1. crystal of GaAs with beryllium doping of 10^18.3 per cm³, thermally annealed at 575 °C following 575 °C growth at anion share 0.5 under hydrogen at 10^−0.5 bar: our DFT code (r2SCAN) (remark: an upper limit) log10 of the compensating charge concentration in cm⁻³ 12
2. GeSi:Ga (10% Si, N_Ga = 10^20.47 cm⁻³, T_growth = 400 °C): HSE (25% exact exchange in Si, 33% in Ge) defect energies with mass action (remark: an upper limit) log10 of the compensating charge concentration in cm⁻³ 12
3. diamond (C), doped with 10^20.35 cm⁻³ B, grown at 1700 °C with 10^−1 bar of hydrogen, annealed at 700 °C: our DFT code (r2SCAN) (remark: hydrogen from H2 or its compound with the anion, whichever gives it the lower chemical potential; an upper limit) log10 of the compensating charge concentration in cm⁻³ 12
4. Ge, doped with 10^19.92 cm⁻³ Ga, grown at 800 °C: VASP (PBEsol) (remark: an upper limit) log10 of the compensating charge concentration in cm⁻³ 12